[r2SCAN] Ti2Ta3B6 (Cmmm): electron occupation of the 3d subshell per titanium atom = 2.9, occupied Ti 3d band center relative to the Fermi level = -2.28 eV, electron occupation of the 5d subshell per tantalum atom = 3.9, occupied Ta 5d band center relative to the Fermi level = -3.35 eV, electron occupation of the 2p subshell per boron atom = 2.6, occupied B 2p band center relative to the Fermi level = -4.74 eV
[r²SCAN+rVV10] Hg2SBrCl (C2/m, monoclinic): electron occupation of the 5d subshell per mercury atom = 9.9, barycentre of the filled part of the Hg 5d band referenced to the valence band edge Ev = -5.83 eV, electron occupation of the 3p subshell per sulfur atom = 4.8, barycentre of the filled part of the S 3p band referenced to the valence band edge Ev = -2.11 eV, electron occupation of the 4p subshell per bromine atom = 5.5, barycentre of the filled part of the Br 4p band referenced to the valence band edge Ev = -1.69 eV
[r2SCAN] BaNbVO6 (P3, trigonal): electron occupation of the 5p subshell per barium atom = 5.9, barycentre of the filled part of the Ba 5p band referenced to the valence band edge Ev = -9.91 eV, electron occupation of the 4d subshell per niobium atom = 2.5, barycentre of the filled part of the Nb 4d band referenced to the valence band edge Ev = -3.16 eV, electron occupation of the 3d subshell per vanadium atom = 2.9, barycentre of the filled part of the V 3d band referenced to the valence band edge Ev = -3.28 eV
[r²SCAN+U] Zn2FeSbO6 (P21/m): electron occupation of the 3d subshell per zinc atom = 9.9, barycentre of the filled part of the Zn 3d band referenced to the valence band edge Ev = -4.62 eV, electron occupation of the 3d subshell per iron atom = 5.6, barycentre of the filled part of the Fe 3d band referenced to the valence band edge Ev = -5.65 eV, electron occupation of the 5s subshell per antimony atom = 0.7, barycentre of the filled part of the Sb 5s band referenced to the valence band edge Ev = -8.53 eV